DFT results

According to r2SCAN, zirconium cobalt phosphide (Zr2Co12P7) in P-6, no. 174 has a largest atomic moment of 1.26 μB, a magnetisation of 0.36 T, a size of the spin polarisation at Fermi level of 31 % and a lead of parallel spins over the best other order of 29 meV per magnetic atom.
According to HSE06, tetragonal barium molybdate (+3% uniaxial strain along [100], other dimensions held) (remark: doubtful) has an electron effective mass of 2.09 m_e.
According to rVV10, CuAlSe2 in R3m (remark: without LO-TO splitting) has a highest zone-center phonon of 392 cm-1.
At the PBEsol level, Ag3SiTe4 in I-42m (on the lattice of Cu3SiTe4) shows a mean distance to the nearest neighbour of 2.485 Å and a mean distance from the Ag site to its 4 nearest neighbours of 2.570 Å.